At the DFT (LDA) level, neutral antisite Si on the Te sublattice in a sheet of Si2Te3 (30-atom cell) shows a density of states within about 0.4 eV of the Fermi energy of 0.321 states/eV per atom.
According to HSE06+SOC, Ge/Ge0.71875Si0.28125, coherently strained to (110)-oriented Si0.75Ge0.25 has a barrier height for electrons going from Ge to Ge0.71875Si0.28125 of -0.0545 eV, a barrier height for holes going from Ge to Ge0.71875Si0.28125 of 0.307 eV, a calculated bandgap of Ge of 0.432 eV and a calculated bandgap of Ge0.71875Si0.28125 of 0.685 eV.